Simulation summary

At the r²SCAN+rVV10 level, trigonal CSe2Ta2 [#164] shows an ε′(633 nm) of 6.1 and an imaginary part of the relative permittivity at 633 nm of 8.0.
According to r²SCAN+rVV10, cubic Br6Fr2Pa [#225] has an absolute value of the spin moment μS at the Pa site (SOC included) of 0.89 Bohr magnetons and a total spin magnetization with SOC of 0.94 μB per formula unit.
At the HSE06 with spin–orbit coupling level, p-type transport in hexagonal Cs2Pt [#194] (remark: The holes are so heavy that they may hop rather than move in bands, which the calculation assumes) shows a maximum S²σ/τ at 300 K of 15 ×10¹⁰ W/(m K² s), a maximum S²σ/τ at 600 K of 17 ×10¹⁰ W/(m K² s) and a maximum S²σ/τ at 900 K of 16 ×10¹⁰ W/(m K² s).
According to r2SCAN, hexagonal In3NiSn2Y3 [#189] has an Y 4d PDOS at EF (states/eV/Y atom) of 0.64, a Ni 3d PDOS at EF (states/eV/Ni atom) of 0.75, an In 5s PDOS at EF (states/eV/In atom) of 0.067, an In 5p PDOS at EF (states/eV/In atom) of 0.19, a Sn 5s PDOS at EF (states/eV/Sn atom) of 0.025 and a Sn 5p PDOS at EF (states/eV/Sn atom) of 0.21.